Calculations on K3RbAg2Sb2 (No. 6) with PBEsol yield a unit cell volume of 271.7 Å³ and a number of formula units Z of 1.
Calculations on CaZr4O8 (No. 166) with SevenNet-0 (machine-learned potential) yield a conventional cell volume (hexagonal axes, 39 atoms) of 608.3 Å³ and a volume per atom of 15.60 Å³.
Calculations on AgCuAl2S4 (No. 121) with r2SCAN yield a cell volume V of 315.2 Å³ and a number of formula units Z of 2.
Calculations on Ti2GaAl4Ge (C2/m) with r2SCAN yield a conventional cell volume of 248.6 Å³, a number of atoms in the cell of 16 and a volume per atom of 15.54 Å³.
Calculations on TaRhFe (P63/mmc) with HSE06 yield a cell volume V of 81.44 Å³ and a number of formula units Z of 2.
Calculations on 8-MnP4 (C2/c) with r2SCAN yield a volume of the unit cell of 1154 Å³, a number of formula units Z of 16 and a volume per atom of 14.43 Å³.
With r2SCAN, we obtain for LiBO2 (No. 167) a volume of the unit cell (hexagonal axes, 72 atoms) of 650.9 Å³.
With r2SCAN+SOC, we obtain for Ca4YScS6 (No. 12) a unit cell volume (Z = 2) of 516.8 Å³.
Calculations on ordered W0.75Mo0.25 (No. 65) with LDA yield a unit-cell volume (8 atoms) of 123.4 Å³.
Calculations on ScAl4Sb5 (No. 82) with LDA yield a unit-cell volume of 590.5 Å³, a number of atoms in the cell of 20 and a volume per atom of 29.52 Å³.
With PBEsol, we obtain for TiRh7 (No. 225) a cell volume V (32 atoms) of 434.9 Å³.
Calculations on AgSn2Br5 (No. 15) with PBEsol yield a volume of the unit cell of 886.5 Å³, a number of atoms in the cell of 32 and a volume per atom of 27.70 Å³.
With PBEsol, we obtain for NbO (No. 187) a cell volume (Z = 1) of 21.82 Å³.
With PBEsol, we obtain for TaIr3 (No. 59) a unit-cell volume (8 atoms) of 117.6 Å³.
Calculations on ordered AgZnAl0.5Ga0.5Te3 (No. 1) with r2SCAN+D4 yield a cell volume V (12 atoms) of 355.6 Å³.
Calculations on Mg17Cd5Be2Te23 (No. 38) with r2SCAN+rVV10 yield a unit-cell volume of 3100 Å³, a number of formula units Z of 2 and a volume per atom of 32.98 Å³.
Calculations on Hg4MgTe5 (No. 44) with LDA yield a volume of the unit cell of 668.0 Å³ and a number of formula units Z of 2.
Calculations on ZnWMoO7 (No. 11) with r2SCAN yield a unit cell volume of 240.4 Å³, a number of formula units Z of 2 and a volume per atom of 12.02 Å³.
Calculations on InAl4Sb5 (No. 82) with LDA yield a cell volume V of 586.7 Å³ and a number of formula units Z of 2.
Calculations on ScZr2Bi (No. 63) with r2SCAN yield a cell volume (Z = 4) of 390.2 Å³.
With r2SCAN+D3(BJ), we obtain for C12H8N2Te4 (No. 2) a volume of the conventional unit cell of 334.8 Å³ and a number of formula units Z of 1.
Calculations on ScF3 (P6/mmm) with r2SCAN yield a volume of the unit cell of 214.2 Å³, a number of atoms in the cell of 12 and a volume per atom of 17.85 Å³.
Calculations on Mg4LiAg2 (No. 166) with SevenNet-0 (machine-learned potential) yield a unit cell volume (hexagonal axes) of 434.2 Å³ and a number of formula units Z of 3.
With r2SCAN, we obtain for MgSi2B12 (No. 74) a cell volume of 561.0 Å³ and a number of formula units Z of 4.